Computed values

1. Mn2CoB2 (space group No. 127): Meep, on r²SCAN wire-grid PER at 365 nm 30.1 dB, transmission of the wire grid at 365 nm 66 %
2. Fe6Ge2B (space group No. 189): Meep, on r²SCAN wire-grid PER at 365 nm 27.5 dB, transmission of the wire grid at 365 nm 66 %
3. ZnGa3ON3 (space group P1): Meep, on r²SCAN with the gap of HSE06 wire-grid PER at 365 nm 2.5 dB, transmission of the wire grid at 365 nm 90 %
4. Fe5GaGe2 (space group No. 139): Meep, on r²SCAN wire-grid PER at 365 nm 25.7 dB, transmission of the wire grid at 365 nm 65 %
5. Mo5As4 (space group No. 87): Meep, on r²SCAN wire-grid PER at 365 nm 39.0 dB, transmission of the wire grid at 365 nm 64 %